Calculated properties

Formula  Symmetry  Theory  Result
CaSn5  Immm  r2SCAN  interband imaginary permittivity ε″ at 0.5 eV 110; interband imaginary permittivity ε″ at 0.75 eV 74; interband imaginary permittivity ε″ at 1 eV 67; interband imaginary permittivity ε″ at 1.25 eV 48; interband imaginary permittivity ε″ at 1.5 eV 40; interband imaginary permittivity ε″ at 2 eV 18
Ba2Ca6Ir  Fm-3m  r2SCAN  interband imaginary permittivity ε″ at 3 eV 4.2; interband imaginary permittivity ε″ at 5 eV 2.9
Rh4Zn2InSn  P4/mmm  r2SCAN  interband imaginary permittivity ε″ at 3 eV 12; interband imaginary permittivity ε″ at 5 eV 5.2
BaSrCuGe  R3m  r2SCAN+rVV10  interband imaginary permittivity ε″ at 0.5 eV 27; interband imaginary permittivity ε″ at 0.75 eV 21; interband imaginary permittivity ε″ at 1 eV 24; interband imaginary permittivity ε″ at 1.25 eV 15; interband imaginary permittivity ε″ at 1.5 eV 12; interband imaginary permittivity ε″ at 2 eV 8.9